Within r2SCAN, Fe9Ge (C2/m, no. 12) is found to have a unit cell volume of 236.0 Å³, a number of formula units Z of 2 and a volume per atom of 11.80 Å³.
Ag2CoNi3 (P3m1, no. 156) was studied in EAM (force field), where its unit cell volume (6 atoms) equals 80.25 Å³.
Cu2Ga2Y (P4/nmm, no. 129) was studied in LDA, where its unit cell volume equals 158.9 Å³, its number of atoms in the cell equals 10 and its volume per atom equals 15.89 Å³.
GaInSe2 (P-1, no. 2) was studied in r2SCAN, where its unit cell volume equals 222.7 Å³, its number of formula units Z equals 2 and its volume per atom equals 27.83 Å³.